Calculated properties

Nb3Sb2 (R-3m) | r²SCAN | unit-cell volume (hexagonal axes, 30 atoms): 642.1 Å³ | volume per atom: 21.40 Å³